With r2SCAN+D3(BJ)-ATM, we obtain for LuCuO₃ (space group #62) a volume of the unit cell (20 atoms) of 214.4 Å³ and a volume per atom of 10.72 Å³.